Calculated properties

PBEsol predicts that CsSnH2Br (space group Cm) has an average volume per atom of 28 Å³/atom.